Calculated properties

With r2SCAN, we obtain for SrZrP2O8 (P-1, no. 2) (at T = 300 K) a lattice contribution to the thermal conductivity along a within one grain of size 100 nm of 1.9 W/(m·K), a lattice contribution to the thermal conductivity along b within one grain of size 100 nm of 1.4 W/(m·K) and a grain-interior phonon thermal conductivity parallel to c at 100 nm grain size of 1.4 W/(m·K). With PET-OMat-S (machine-learned potential), we obtain for Pt3CrTi4 (P4/mmm, no. 123) a bulk elastic modulus of 175 GPa. Calculations on the (010) surface of Ca6Pt5Ag (Cmmm) (22.0 Å film) with PBEsol yield a surface energy γ of 0.84 J m-2. With r2SCAN, we obtain for LiGeTaO5(1 1 -2) (C2/c, no. 15) a surface ionization potential of 7.77 eV. With HSE06+D3, we obtain for GaZnSbTe (R3m, no. 160) a calculated band gap of 1.46 eV. With r2SCAN with HSE06 band edges, we obtain for the V(N) defect in GaSr3N3 (P63/m, no. 176) (at the defect's most favorable μ limit) (remark: further charges may be stable) a defect formation energy of the +3 charge state for EF at the valence band edge of -1.75 eV, a defect formation energy of the +2 charge state for EF at the valence band edge of -1.75 eV, a defect formation energy of the +1 charge state for EF at the valence band edge of -1.22 eV and a defect formation energy of the 0 charge state for EF at the valence band edge of 0.18 eV. Calculations on the (010) surface of Co2PtNi4 (Imm2) (8.7 Å film) with AM05 (remark: doubtful: it includes the strain energy of another functional's geometry) yield a surface energy γ of 2.86 J m-2. With r2SCAN, we obtain for Mo2RhCsO8 (P-3m1, no. 164) a bulk elastic modulus of 34 GPa. With r2SCAN + spin-orbit coupling, we obtain for holes in Ga2Te5 (I4/m) (remark: The undoped crystal's own electrons and holes change the coefficient by 10 μV/K or more up to 10¹⁸ per cm³ at 900 K, and the second set's often at heavier doping and lower temperature too. Those values hang on the gap, and on giving electrons and holes the same relaxation time. r2SCAN usually makes a gap too narrow. HSE06 gives these bands a gap of 1.44 eV) a maximum PF/τ at 300 K of 34 ×10¹⁰ W/(m K² s), a maximum PF/τ at 600 K of 56 ×10¹⁰ W/(m K² s) and a maximum PF/τ at 900 K of 66 ×10¹⁰ W/(m K² s). Calculations on YInSc2N4 (R-3m, no. 166) with PBEsol yield an ε(0) of 51.7. With r2SCAN, we obtain for Y2PdPt (Pmn21) (remark: metallic, and in good metals electrons carry most of the heat) a bulk-to-shear modulus ratio of 3.16, a longitudinal acoustic velocity of 3.98 km/s, a vt of 1.88 km/s, a Debye velocity of 2.12 km/s, a θD of 224 K and an amorphous limit of the lattice thermal conductivity of 0.55 W/(m·K). With LDA, we obtain for PbKP (P63mc, no. 186) (remark: doubtful: it includes the strain energy of another functional's geometry) a heat of formation of -0.30 eV per atom. With r2SCAN, we obtain for CaYCo4Ge4 (P4/mmm) a mean atoms-in-molecules (AIM) charge on Ca of 1.39 e, a mean atoms-in-molecules (AIM) charge on Y of 1.73 e, a mean atoms-in-molecules (AIM) charge on Co of -0.24 e and a mean atoms-in-molecules (AIM) charge on Ge of -0.54 e. With r2SCAN+rVV10, we obtain for Fm-3m Ag(100) on Fm-3m NaCl(100) (remark: this method failed a lab check: work of separation) a W_sep of 0.383 J m-2. Calculations on GaCrMn2 (Fm-3m, no. 225) with r2SCAN yield a bulk elastic modulus of 94 GPa. With r2SCAN-L, we obtain for AlCuPt2 (P4/mmm, no. 123) a DOS within ~0.2 eV of EF of 0.194 states/eV per atom and an avg. Fermi velocity vF of 5.919 10⁵ m/s. With r2SCAN+rVV10, we obtain for Fm-3m Pb(111) on Fm-3m Th(111) a W_sep of 1.80 J m-2, a shortest distance across the interface of 3.45 angstrom and a work function of Pb minus that of Th of 0.0789 eV. With r2SCAN, we obtain for Ti2Sc2O7 (C2/m, no. 12) a ρ of 3.43 g/cc and a cohesive energy per atom of 6.95 eV per atom. Calculations on interstitial N in B-Ta2O5 (C2/c) with DD-RSH-CAM yield an acceptor ionization energy (0/-) of 3.78 eV, an E_CBM - E(0/-) of 1.93 eV, an E(-/3-) - E_VBM of 4.55 eV and an E_CBM - E(-/3-) of 1.16 eV. With r2SCAN+U, we obtain for Ce2Na2Br7 (Imm2, no. 44) an average QTAIM atomic volume of Na of 10.8 Å^3, an average QTAIM atomic volume of Ce of 22.6 Å^3 and an average QTAIM atomic volume of Br of 36.7 Å^3. With r2SCAN, we obtain for Au2PtFe (P4mm, no. 99) a ħω_p of 6.39 eV, a r.m.s. Fermi speed of 6.77 ×10⁵ m/s, a ρλ of 9.93 ×10⁻¹⁶ Ω m², a ħω_p,min of 6.09 eV, a plasma frequency along the direction where it is highest of 6.53 eV and a product of resistivity and electron mean free path along the most favourable axis of 8.74 ×10⁻¹⁶ Ω m². With r2SCAN+rVV10, we obtain for SbAsO3 (P21/c, no. 14) an interlayer slip barrier per unit area of 4.20 meV Å⁻² and a sliding barrier ΔE_slide (larger value if there are two inequivalent gaps) of 4.20 meV Å⁻². Calculations on SrK2F4 (Pbam, no. 55) with r2SCAN yield a magnetic moment of 0.00 μB per atom. With r2SCAN, we obtain for Hf4Ni3Rh (Pmm2) a shortest Ni–Ni distance of 2.62 angstrom, a first-neighbor distance r(Hf–Ni) of 2.63 angstrom and a first-neighbor distance r(Hf–Rh) of 2.68 angstrom.